- Ag2 Hg1 I4 (space group I-4, #82): DFT-PBEsol unit cell volume 504.5 Å³, number of atoms in the cell 14